DFT results

## amorphous Si34Ge8Se58
r2SCAN+rVV10 results
remark: a learned potential made the glass; this method failed its lab check; its conductivities tend to be low
thermal conductivity (Allen-Feldman, 600 K): 0.180 W/m-K

## Sr3Mn2RuO9 [P-3m1]
r2SCAN+U results
avg. Bader vol. (Sr): 15.2 Å³
avg. Bader vol. (Mn): 6.9 Å³
avg. Bader vol. (Ru): 9.4 Å³
avg. Bader vol. (O): 11.8 Å³

## cinnabar-type HgSe, temperature: 600, bands: hse06, carriers: electrons, doping: 19
phonons at Γ and the response to a field (r2SCAN+rVV10) results
AMSET input static dielectric constant ε0: 23.1
effective phonon energy for polar optical scattering: 12 meV

## Au3CoY4 [P4/mmm]
r²SCAN results
Vzz(Co): 1.43 ×10²¹ V/m²
EFG asymmetry parameter η at the Co site: 0.00
magnitude of CQ(Co): 14.5 MHz
maximum cobalt nuclear quadrupole resonance (NQR) frequency: 3.12 MHz

## Ga2N2Ti3V [P3m1]
r²SCAN results
density of states at the Fermi level: 0.38 per eV per atom

## Be2GeN4Si [I-4], (100) facet
r²SCAN results
surface energy γ: 3.80 J m-2

## Ti2VGa [P4/mmm]
r²SCAN results
titanium 3d occupation number per atom: 2.9
centroid of the occupied Ti 3d PDOS (EF = 0): -1.57 eV
vanadium 3d occupation number per atom: 3.9
centroid of the occupied V 3d PDOS (EF = 0): -1.63 eV
gallium 4s occupation number per atom: 1.2
centroid of the occupied Ga 4s PDOS (EF = 0): -6.90 eV

## Br12PtSc7 [R-3]
HSE results
highest Sc on-site moment magnitude within atom-centered spheres: 0.62 μ_B

## Br6KPu [R-3]
HSE results
calculated minimum direct band gap: 1.50 eV

## rhombohedral AlLaO3 [R-3c], Mg_Al–Sr_La
PBE0 results
remark: a level of Mg_Al–Sr_La may be missing
binding energy Eb for Mg_Al[0] + Sr_La[0] -> (Mg_Al-Sr_La)[0] (isolated defects minus complex): 0.49 eV

## CaPS4 [P-1]
r2SCAN+rVV10 and r2SCAN results
frequency ω of the strongest infrared-active mode: 626 cm^-1
integrated intensity of the strongest infrared absorption band: 405 km/mol
total infrared intensity: 1813 km/mol
highest longitudinal-optic (LO) polar mode frequency: 651 cm^-1

## GdPdSb [P63mc]
r²SCAN results
gadolinium 5d occupation number per atom: 2.1
centroid of the occupied Gd 5d PDOS (EF = 0): -3.03 eV
gadolinium 4f occupation number per atom: 7.1
centroid of the occupied Gd 4f PDOS (EF = 0): -5.91 eV
palladium 4d occupation number per atom: 9.3
centroid of the occupied Pd 4d PDOS (EF = 0): -3.55 eV

## Ag2S2SnTe [Cmc21], uniaxial strain ∥ [100]: +0.5%
AM05 results
total energy per atom referenced to zero strain: 0.087 meV per atom
tension-positive uniaxial stress: 0.198 GPa

## Y3CoZn2 [P4/mmm], at 1 GPa
PBEsol+SOC results
remark: doubtful: the average over energy may be far from the value at the Fermi level itself, and can even change the other way
density of states within about 0.2 eV of the Fermi energy: 0.780 states/eV per atom

## HfSe6Te2Zr3 [P3m1], +0.75% (0001) biaxial strain
r2SCAN+D3(BJ) results
unit-cell parameter a: 3.852 angstrom
unit-cell parameter c: 25.29 angstrom
density: 6.036 g/cm^3
average nearest-neighbor distance: 2.724 angstrom
minimum distance from Te to its nearest neighbors: 2.882 angstrom
largest Te–ligand distance in the first coordination shell: 2.908 angstrom

## La10O3Si8 [P6/mmm], (10-10) facet, terminated by half a layer of La2O2 over La
r²SCAN results
scalar surface stress ½ Tr f (positive if tensile): 1.5 N/m